r²SCAN run on CrU2N3 (Immm) finished: nearest-neighbour Cr–N distance = 1.90 Å, nearest-neighbour U–N distance = 2.29 Å
r2SCAN+U run on Ni2GaSbO6 (R3) finished: nearest-neighbour Ga–O distance = 1.93 Å, nearest-neighbour Sb–O distance = 1.96 Å, nearest-neighbour Ni–O distance = 2.03 Å
r2SCAN+rVV10 run on Y7MnBr12 (yttrium manganese bromide) (R-3) finished: nearest-neighbour Y–Mn distance = 2.64 Å, nearest-neighbour Y–Br distance = 2.81 Å
r²SCAN run on NaPuS2 (sodium plutonium sulfide) (R-3m) finished: nearest-neighbour Pu–S distance = 2.81 Å, nearest-neighbour Na–S distance = 2.95 Å
r²SCAN run on RbGaH3 (rubidium gallium hydride) (Imm2) finished: nearest-neighbour Ga–H distance = 1.61 Å, nearest-neighbour Rb–H distance = 2.80 Å
r2SCAN+U run on Ca2AlMoO5 (calcium aluminum molybdenum oxide) (Cc) finished: nearest-neighbour Al–O distance = 1.75 Å, nearest-neighbour Mo–O distance = 2.08 Å, nearest-neighbour Ca–O distance = 2.26 Å
r²SCAN run on LaMnPdGe2 (I-4m2) finished: Ge–Ge nearest-neighbor distance = 2.54 Å, nearest-neighbour Mn–Ge distance = 2.56 Å, nearest-neighbour Pd–Ge distance = 2.56 Å, nearest-neighbour La–Ge distance = 3.28 Å
r2SCAN+U run on ZnVF5 (C2/c) finished: nearest-neighbour V–F distance = 1.90 Å, nearest-neighbour Zn–F distance = 1.93 Å
r²SCAN run on β-CaCu (Pnma) finished: Cu–Cu nearest-neighbor distance = 2.44 Å, nearest-neighbour Ca–Cu distance = 2.98 Å
r²SCAN run on Sc4Ge2N (I4/mmm) finished: nearest-neighbour Sc–N distance = 2.12 Å, nearest-neighbour Sc–Ge distance = 2.78 Å
r²SCAN run on IrO(PO4) (C2/c) finished: nearest-neighbour P–O distance = 1.53 Å, nearest-neighbour Ir–O distance = 1.86 Å
r2SCAN+rVV10 run on intermetallic Rb2NaScBi2 (Ibam) finished: nearest-neighbour Sc–Bi distance = 2.94 Å, nearest-neighbour Na–Bi distance = 3.23 Å, nearest-neighbour Rb–Bi distance = 3.79 Å
r²SCAN run on Ra2Mn2OSe2F2 (I4/mmm) finished: nearest-neighbour Mn–O distance = 2.14 Å, nearest-neighbour Ra–F distance = 2.71 Å, nearest-neighbour Mn–Se distance = 2.82 Å
r²SCAN run on intermetallic Mg8Ag6Zn (R-3) finished: nearest-neighbour Ag–Zn distance = 2.69 Å, nearest-neighbour Mg–Ag distance = 2.79 Å
r²SCAN run on intermetallic CeCuGa3 (I4mm) finished: nearest-neighbour Cu–Ga distance = 2.38 Å, nearest-neighbour Ce–Ga distance = 3.15 Å
r²SCAN run on BaScF5 (barium scandium fluoride) (Immm) finished: nearest-neighbour Sc–F distance = 1.97 Å, nearest-neighbour Ba–F distance = 2.54 Å
r²SCAN run on UTeO6 (P21/c) finished: nearest-neighbour Te–O distance = 1.91 Å, nearest-neighbour U–O distance = 2.07 Å
r²SCAN run on intermetallic Mg4Al (Immm) finished: Mg–Mg nearest-neighbor distance = 2.96 Å, nearest-neighbour Mg–Al distance = 3.05 Å
r2SCAN+rVV10 run on InAsS (P21/m) finished: As–As nearest-neighbor distance = 2.51 Å, nearest-neighbour In–S distance = 2.55 Å
r²SCAN run on B1 indium(II) selenide finished: nearest-neighbour In–Se distance = 2.93 Å
r2SCAN+rVV10 run on C14H12O3 (P-1) finished: nearest-neighbour H–O distance = 1.01 Å, nearest-neighbour C–H distance = 1.08 Å, nearest-neighbour C–O distance = 1.23 Å, C–C nearest-neighbor distance = 1.38 Å
r²SCAN run on B2 PdCu (Pm-3m) finished: nearest-neighbour Pd–Cu distance = 2.58 Å
r²SCAN run on BaVNiP2 (barium vanadium nickel phosphide) (I-4m2) finished: nearest-neighbour Ni–P distance = 2.31 Å, nearest-neighbour V–P distance = 2.31 Å, nearest-neighbour Ba–P distance = 3.38 Å
r²SCAN run on intermetallic Zr2NbPt (P4/mmm) finished: nearest-neighbour Zr–Nb distance = 2.91 Å, nearest-neighbour Zr–Pt distance = 2.91 Å